Computed values

Crystal & Symmetry & Method & Result \\
\hline
EuLiTeH & P4/nmm, No. 129 & GGA-PBEsol & bulk modulus K 39 GPa \\
Ta₄Mo₃ & C2/m, No. 12 & r²SCAN & unscreened Drude plasma frequency ħω_p 6.39 eV; lowest of the three principal unscreened plasma energies 5.21 eV; position of the lowest plasmon resonance 14.56 eV; −Re(ε)/Im(ε) at a wavelength of 633 nm 0.00; total solar absorptance of an opaque surface 36 %; visible light transmission (VLT) through a 10 nm film 19 % \\